tetragonal SrYb2SbBr3 (space group P4/mmm, #123), 121Sb Mössbauer spectrum; r2SCAN+rVV10; Sb Mössbauer isomer shift with respect to InSb 1.80 mm/s; eQV_zz(Sb) 1.70 mm/s; zz component of the Sb electric-field-gradient tensor in its principal axis system -3.89 ×10²¹ V/m²; ηQ(Sb) 0.00
amorphous In59Hf24Si17 oxide; r2SCAN+rVV10 (remark: a learned potential made the glass; this method failed its lab check; its conductivities tend to be low); κAF at 300 K 0.687 W/m·K; thermal diffusivity (300 K) 0.291 mm²/s
monoclinic LiCa2BiSe4 (space group P2/m, #10); r2SCAN+SOC; hole-band spin splitting 0.00 meV; valence-band spin-splitting coefficient α 0.00 eV Å; energy separation of the spin-split conduction bands 0.00 meV; spin-splitting parameter α of the conduction band 0.00 eV Å
cubic CdO2; r2SCAN+SOC; σ/τ (undoped, 900 K) 0.00017 ×10¹⁸ per Ω m s
rhombohedral Ti3Ta2Al2 (space group R-3m, #166); r2SCAN meta-GGA; product of resistivity and electron mean free path along the least favourable axis 31.1 ×10⁻¹⁶ Ω m²
monoclinic ScAsO3 (space group P2_1/m, #11); r2SCAN meta-GGA; shear modulus 14 GPa; Young's modulus 35 GPa
NbVF6 (space group Fm-3m); r2SCAN+U; mean Nb Bader volume 10.6 Å^3; mean V Bader volume 10.0 Å^3; mean F Bader volume 16.0 Å^3
rhombohedral MnNi2Zn4 (space group R-3m, #166); MACE-MPA-0 (machine-learned potential); lowest q = 0 optical phonon frequency ν_opt (minus sign if imaginary) 75.68 cm⁻¹
tetragonal HfAu4 (space group I4/m, #87); HSE06 hybrid DFT; lowest q = 0 optical phonon frequency ν_opt (minus sign if imaginary) 75.84 cm⁻¹
hexagonal Zr4BeB7 (space group P-6m2, #187); r2SCAN meta-GGA; V/N 11 Å³ per atom
tetragonal RaFe2AmO5 (space group P4/nmm, #129); r2SCAN+U shifted to the HSE06 gap; long-wavelength limit of the optical refractive index n∞ 2.17; electronic part of the relative permittivity (εel) 4.73; index of refraction at 589 nm 2.27; optical birefringence (λ → ∞) 0.011; double refraction for 589 nm light 0.037; photon energy hν at the 1 per micron onset of direct absorption 2.41 eV
La2PdAu3As4 (space group P-4m2); r2SCAN meta-GGA; volume-normalized absorption cross section of a small nanosphere in water (400–700 nm) 16 μm²/μm³; volume-normalized absorption cross section of a small nanosphere in water (700–1350 nm) 5.4 μm²/μm³
rhombohedral Sc2CF2 (space group R-3m, #166); DFT-LDA; CBM effective mass 0.57 mₑ
hydrophilite (CaCl2); HSE06+D3; enthalpy of formation -2.7 eV/atom; vs measured: formation enthalpy = -795.8 kJ/mol (hydrophilite, 298.15 K)
Sr2PbO4 (space group Pbam); r2SCAN shifted to the HSE06 gap; long-wavelength limit of the optical refractive index n∞ 2.04; electronic part of the relative permittivity (εel) 4.16; index of refraction at 589 nm 2.13; optical birefringence (λ → ∞) 0.043; double refraction for 589 nm light 0.051; Abbe number (νd) 13
trigonal ZrVSe3Te (space group P3m1, #156); rVV10; bulk modulus 34 GPa